Computed values

orthorhombic molybdenum digermanide by DFT-r2SCAN => Δω = ω(compressed) − ω_0 of the highest Raman-active mode at 1% linear compression 15.1 cm-1